{"formula": "K₂Cu₂Br₅", "sg": "#46", "xc": "HSE06", "sizes of the largest moments within atomic spheres (Cu) [μB]": 0.39}